r2SCAN shifted to the HSE06 gap predicts that K3PbRh3O8 (#166) has a calculated optical absorption onset relative to E_g of 0.27 eV, a direct absorption edge (α = 10 μm⁻¹) of 2.90 eV, a 589 nm absorption coefficient due to k-conserving transitions of 0.00 per μm and a maximum theoretical PV efficiency for a 0.5-micrometer-thick absorber (direct absorption only) of 6.0 %.